Formula & Space group & Method & Remark & Result \\
\hline
Mn$_{2}$Ba$_{2}$Sb$_{2}$O & #194 & r²SCAN+rVV10 & - & magnetic moment 0.00 μB/formula unit \\
CrV$_{2}$S$_{4}$Se$_{2}$ & #156 & vdW-DF-C09 & another spin order may be lower & total spin moment per formula unit 1.39 μB \\
CdGeO$_{3}$ & #167 & DFT (r2SCAN) & - & magnetic moment per formula unit 0.00 μB \\
Rh$_{4}$O$_{3}$ & #115 & DFT (r2SCAN) & the magnetic order is undecided & net moment 0.1 μB/formula unit \\
SnHfCoO$_{6}$ & #18 & r²SCAN+U+rVV10 & - & total spin moment 0.00 μB/formula unit \\
Nd$_{3}$SiTe$_{2}$ & #71 & r²SCAN+rVV10 & 4f moments left out & magnetic moment 0.00 μB per formula unit \\
SnThAs & #129 & DFT (r2SCAN) & - & net magnetic moment 0.00 μB per formula unit \\
GaLi$_{2}$BO$_{4}$ & #7 & DFT (r2SCAN) & - & magnetic moment 0.00 μB per formula unit \\
A15 IrTi$_{3}$ & #223 & revPBE & - & total magnetic moment per formula unit 0.00 μB \\
CoUBa$_{2}$S$_{6}$ & #225 & MGGAC & another spin order may be lower & magnetic moment 1.00 μB/formula unit \\
Mg4Cu & P4/mbm & DFT (r2SCAN) & - & net magnetisation per formula unit 0.00 μ_B \\
langasite-type TaGa$_{3}$Ba$_{3}$Si$_{2}$O$_{14}$ & - & DFT (r2SCAN) & - & magnetic moment 0.00 μB per formula unit \\